{"compound": "FePt2Ni6", "space_group": "C2/m", "method": "LDA", "magnetic moment per formula unit [μB]": 6.69}
{"compound": "Rb3Sb7", "space_group": "R3m", "method": "r²SCAN+rVV10", "magnetic moment [μB per formula unit]": 0.00}